Calculations on trigonal F6NiPt (space group P-31c, no. 163) with r2SCAN+U yield a max. phonon frequency of 640 1/cm, a phonon band centre of 315 1/cm, a Debye temperature from the mean phonon frequency of 604 K, a largest gap in the vibrational density of states (VDOS) of 157 1/cm, an energy of zero-point lattice vibrations of 58.6 meV per atom and a specific heat at constant volume at 298 K of 0.437 J/(g K).